DFT-HSE06 gives Na3CdIn2O6 (space group #12) a magnitude of the largest O magnetic moment within atomic spheres of 0.23 μB and a magnitude of the largest Cd magnetic moment within atomic spheres of 0.11 μB.
DFT-r2SCAN predicts that La3Pd2Sn4 (space group #12) has an average interband dielectric loss factor ε″ over the 800–2500 nm band of 26.
DFT-r2SCAN predicts that ZnBeS2 (space group #31) (remark: signs depend on the cell's orientation) has a Pockels tensor component r42 (electronic part) of -0.87 pm/V, a Pockels tensor component r23 (electronic part) of -0.85 pm/V, a Pockels tensor component r51 (electronic part) of 0.78 pm/V, a Pockels tensor component r13 (electronic part) of 0.79 pm/V and a Pockels tensor component r33 (electronic part) of 0.01 pm/V.
PBE0 gives a P atom occupying a Si lattice site complexed with the Si vacancy in ZrSiO4 (space group #141) (remark: P_Si–v_Si(+1) can rearrange into a lower defect; the host may rearrange around P_Si–v_Si(+1); P_Si–v_Si can rearrange into a lower defect) an ε(0/+1) − E_v of 2.30 eV.
r2SCAN+rVV10 gives In2ThBr6 (space group #15) an effective electron mass at 7° to the c direction of 1.3 m₀, an electron mass parallel to the b-axis of 2.2 m₀ and an effective electron mass at 7° to the a* axis of 6.0 m₀.
DFT-HSE06 gives RbKAuBi (space group #40) a wavenumber of the lowest-lying optical phonon at the Brillouin zone centre (negative if imaginary) of 30.15 cm^-1.
DFT-PBEsol predicts that Ba3Mg3In2Ga (space group #189) has an E_f of -0.29 eV/atom.
DFT-PBEsol gives In2Ga2AsSb3 (space group #38) a B_0 of 49 GPa.
DFT-r2SCAN predicts that YIrP (space group #189) has a density of states within about 0.2 eV of the Fermi energy of 0.419 states/eV per atom.
DFT (LDA) predicts that Rh6IrPt (space group #123) (1 + 1 superlattice) has a density of states within about 0.4 eV of the Fermi energy of 1.383 states/eV per atom.
r2SCAN+U gives BiNiB3O7 (space group #39) a ratio of bulk modulus to shear modulus of 1.53, a v_l of 6.98 km s⁻¹, a sound velocity v_T (shear mode) of 4.13 km s⁻¹, an average acoustic velocity of 4.57 km s⁻¹, a Debye temperature (Θ_D) of 649 K and a κ_ph,min of 1.9 W m-1 K-1.
PET-MAD-S 1.6+D3(BJ) (machine-learned potential) gives La4Se3SAt4 (space group #8) (remark: without LO-TO splitting) a highest Γ-point phonon frequency of 245 cm^-1.
r2SCAN+rVV10 with HSE06 band edges gives interstitial S in Tl3Cu3Ta2S8 (space group #5) (in the growth that favours it most) (remark: further charges may be stable) a defect formation energy E^f for a mid-gap Fermi level of 0.64 eV.
DFT-r2SCAN gives HfNiPt6 (space group P4/mmm) a log-log slope of magnetic moment versus volume of 2.29 and a bulk modulus (K) of 236 GPa.
r2SCAN+D3(BJ) predicts that Ti2Rh2AsP (space group #115) has a wavenumber of the lowest-lying optical phonon at the Brillouin zone centre (negative if imaginary) of 148.1 cm^-1.
DFT-r2SCAN gives MnPt5Zn6 (space group #65) an electric field gradient V_zz at Mn of 6.08 ×10²¹ V/m², a η of the EFG at Mn of 0.04, an absolute value of eQV_zz/h at the manganese nucleus of 48.5 MHz and a highest Mn NQR frequency of 14.5 MHz.
r2SCAN+U+rVV10 gives FrNiCl3 (space group P63/mmc) an E_above_hull of 0.0 meV per atom, a calculated density of 4.80 g/cm³ and a formation energy with SOC of -1.584 eV/atom.
DFT-r2SCAN gives LiZnPS4 (space group #82) a Froehlich coupling parameter of the electron polaron of 1.96, a polaronic binding energy of a conduction electron of 75 meV, an e⁻ polaron eff. mass of 2.0 m₀, a Fröhlich coupling constant α for holes of 1.73, a hole polaron stabilization energy of 67 meV and a polaronic hole mass of 1.5 m₀.
r2SCAN+SOC gives RbHSeO4 (space group #1) a band gap E_g including spin-orbit coupling (r2SCAN) of 4.66 eV.
PBEsol+DMFT gives TaTi2S5Se (space group #156) a largest long-lived d-shell local moment in the paramagnetic state of 0.068 μB, a largest instantaneous d-shell magnetic moment of 1.474 μB and a mass enhancement m*/m of 1.001.
DFT-r2SCAN gives ScWIr6 (space group #123) a second-order elastic constant C11 of 601 GPa, a second-order elastic constant C12 of 111 GPa, a second-order elastic constant C13 of 226 GPa, a second-order elastic constant C33 of 526 GPa, a second-order elastic constant C44 of 259 GPa and a second-order elastic constant C66 of 141 GPa.
r2SCAN+U predicts that MgCoCr4O8 (space group F-43m) has a maximum phonon wavenumber of 703 cm^-1, a highest longitudinal-optic mode frequency at the Brillouin zone centre of 703 cm^-1, a first moment of the normalized phonon density of states of 414 cm^-1, a Debye temperature Θ_D based on the mean phonon frequency ⟨ω⟩ of 793 K, a width of the widest forbidden frequency range between phonon bands of 33 cm^-1 and an energy of zero-point lattice vibrations of 76.9 meV per atom.
DFT-r2SCAN gives HfP2S6 (space group #84) a maximum phonon wavenumber of 634 cm^-1, a first moment of the normalized phonon density of states of 270 cm^-1, a Debye temperature Θ_D based on the mean phonon frequency ⟨ω⟩ of 518 K, a width of the widest forbidden frequency range between phonon bands of 73 cm^-1, an energy of zero-point lattice vibrations of 50.2 meV per atom and a constant-volume specific heat capacity at 298 K of 0.436 J/g·K.
DFT-r2SCAN predicts that KY2Ti2O5S2 (space group #123) has an E_f of -3.02 eV/atom.